Calculations on hexagonal CoSn(0001) grown on cubic Al(111), fit 2 with r2SCAN+rVV10 yield a work of separation W_sep of 3.43 J m⁻², a minimum distance across the interface d_min of 2.30 angstrom and an interfacial contact potential of 0.569 eV.

Calculations on cubic AlAs(110) grown on cubic Cu3VSe4(110) with r2SCAN+rVV10 yield a work of separation W_sep of 0.87 J m⁻², a minimum distance across the interface d_min of 2.30 angstrom and a dipole potential step across the interface of 0.48 eV.

Calculations on cubic Ag(110) grown on orthorhombic Al2TiO5(010) with r2SCAN+rVV10 (remark: this method failed a lab check: work of separation) yield a work of separation W_sep of 0.732 J m⁻².

Calculations on trigonal MgI2(0001) grown on InSe(0001) [P-6m2] with r2SCAN+rVV10 yield a work of separation W_sep of 0.228 J m⁻², a minimum distance across the interface d_min of 4.03 angstrom and a dipole potential step across the interface of -0.162 eV.

Calculations on tetragonal Tb2O2Te(102) grown on hexagonal CdS(10-10) with r2SCAN+rVV10 yield a work of separation W_sep of 0.802 J m⁻², a minimum distance across the interface d_min of 2.24 angstrom and a dipole potential step across the interface of -1.38 eV.

With r2SCAN+rVV10, we obtain for a CuZn(110) coating on BaO-terminated cubic perovskite-structured BaTiO3(001) (remark: this method failed a lab check: a work of adhesion's change between two substrates) a work of separation W_sep of 0.66 J m⁻², an adhesion energy W_ad (capped at twice the metal's surface energy) of 0.66 J m⁻² and a Young–Dupré contact angle of 126 degrees.

With r2SCAN+rVV10, we obtain for monoclinic BiO2(001) grown on monoclinic BiVO4(11-1) a work of separation W_sep of 0.757 J m⁻², a minimum distance across the interface d_min of 2.19 angstrom and a dipole potential step across the interface of -0.122 eV.

With r2SCAN+rVV10, we obtain for tetragonal MoO2(100) grown on cubic Ca3BiN(110) (remark: this method failed a lab check: work of separation) a work of separation W_sep of 1.16 J m⁻².